{"formula": "triclinic C₁₂H₁₁CuIN₃S₂", "sg": "#2", "xc": "r²SCAN+rVV10", "average Cu Bader charge [e]": 0.55, "average C Bader charge [e]": 0.22, "average N Bader charge [e]": -1.32, "average H Bader charge [e]": 0.10, "average S Bader charge [e]": 0.11, "average I Bader charge [e]": -0.54}